DFT results

Compound  Space group  Theory  Orbital moment of the most magnetic atom in r2SCAN [μB]
TaFeSn4  P4/nbm  r2SCAN with spin-orbit coupling in second variation  0.104